Computed values

DFT-r2SCAN gives Co$_3$Pt$_2$Pd$_2$Ni (P-4m2, tetragonal) a unit cell volume (Z = 1) of 105.9 Å³.

DFT-r2SCAN gives Rb$_3$MnCr$_4$Sb$_2$O$_{14}$ (P-1, triclinic) a volume of the unit cell (24 atoms) of 370.6 Å³.

optB88-vdW gives SrCa$_3$Ag$_6$Ga$_2$ (R3m, rhombohedral) a volume of the unit cell (hexagonal axes) of 795.6 Å³, a number of formula units Z of 3 and a volume per atom of 22.10 Å³.

r2SCAN+rVV10 gives α-PbO2-type CaCl$_2$ a cell volume (Z = 4) of 326.6 Å³.

r2SCAN+D3(BJ) predicts that H$_3$PSe$_4$ (Cm, monoclinic) (remark: doubtful) has a unit cell volume (16 atoms) of 361.8 Å³.

DFT-r2SCAN gives ordered Rb0.25K0.5Li0.25Ge0.5Si0.5 (Pmmn) a unit-cell volume of 484.6 Å³, a number of atoms in the cell of 16 and a volume per atom of 30.29 Å³.

PET-OMat-S (machine-learned potential) gives CsKAgAuCl$_6$ (P4$_2$/mmc, tetragonal) a volume of the unit cell of 557.7 Å³ and a number of formula units Z of 2.

DFT (LDA) gives BiCaPSr2 (P4/mmm) a volume of the conventional unit cell (5 atoms) of 168.1 Å³ and a volume per atom of 33.62 Å³.

DFT-PBEsol gives Pb$_2$Nb$_2$O$_3$(SeO$_3$)$_4$ (C2/c, monoclinic) a unit cell volume of 1431 Å³ and a number of atoms in the cell of 92.

DFT-PBE predicts that CuO (P4$_2$/mmc, tetragonal) has a cell volume of 44.72 Å³ and a number of atoms in the cell of 4.

DFT-r2SCAN gives Sr2ZrReO6 (P21/c) a unit cell volume (Z = 2) of 264.8 Å³.

DFT-r2SCAN gives BaIrSn$_2$Ge (I4mm, tetragonal) a cell volume V of 249.1 Å³ and a number of atoms in the cell of 10.

r2SCANh predicts that Al4SiC4 (P63mc) has a conventional cell volume of 200.5 Å³ and a number of formula units Z of 2.

DFT-r2SCAN predicts that FrKNaSb (P-3m1) has a unit cell volume (8 atoms) of 348.6 Å³.

DFT-PBEsol predicts that Rb$_2$MgClBr$_3$ (Immm, orthorhombic) has a unit cell volume of 444.8 Å³ and a number of formula units Z of 2.

BEEF-vdW predicts that CaSnO2 (Pmmn) has a unit cell volume (8 atoms) of 161.8 Å³ and a volume per atom of 20.23 Å³.

DFT-PBEsol predicts that CaGa$_2$O$_4$ (Pna2$_1$, orthorhombic) has a cell volume V (56 atoms) of 725.8 Å³.

DFT-r2SCAN gives CrTaO$_4$ (P2/c, monoclinic) a volume of the unit cell (12 atoms) of 127.9 Å³.

r2SCAN+rVV10 gives GaSn3As5 (P21) a unit cell volume of 861.5 Å³ and a number of formula units Z of 4.

DFT-r2SCAN predicts that Ti$_3$Se$_4$ (C2/m, monoclinic) has a cell volume V of 282.2 Å³ and a number of formula units Z of 2.

HSE06+D3 predicts that CaNb2O6 (Pbcn) has a unit cell volume (36 atoms) of 438.1 Å³.

PET-OMAD-S+D3(BJ) (machine-learned potential) predicts that C$_5$H$_{10}$N$_2$O$_5$ (C2/c, monoclinic) has a unit cell volume of 742.1 Å³ and a number of formula units Z of 4.

DFT-r2SCAN predicts that RbNbWO$_6$ (Imma, orthorhombic) has a unit cell volume (36 atoms) of 557.3 Å³.

DFT-r2SCAN gives Ba$_3$HfRe$_2$O$_9$ (Cmmm, orthorhombic) a unit-cell volume (Z = 2) of 409.2 Å³ and a volume per atom of 13.64 Å³.

RPBE predicts that SnGeSSe (R3m, rhombohedral) has a cell volume V (hexagonal axes) of 318.4 Å³ and a number of formula units Z of 3.

DFT-PBE gives RbLaZr$_2$O$_6$ (Amm2, orthorhombic) a unit cell volume of 293.6 Å³ and a number of atoms in the cell of 20.

r2SCAN+D3(BJ)-ATM gives CaPdO$_3$ (C2/m, monoclinic) a conventional cell volume (20 atoms) of 248.6 Å³.

DFT-PBEsol gives Pb2TiSnO6 (P4mm) a volume of the unit cell (10 atoms) of 130.3 Å³ and a volume per atom of 13.03 Å³.

PBEsol+U predicts that Zn3S2Se (R3m) has a volume of the conventional unit cell (hexagonal axes, 18 atoms) of 356.2 Å³.

r2SCAN+rVV10 gives AgBiS2 (Fd-3m) a cell volume (64 atoms) of 1405 Å³.

PET-OMat-S (machine-learned potential) gives α-NaS a cell volume of 275.2 Å³ and a number of atoms in the cell of 12.

vdW-DF-cx gives KNaBaBi$_3$ReO$_{13}$ (P-3, trigonal) a unit-cell volume of 666.0 Å³ and a number of atoms in the cell of 40.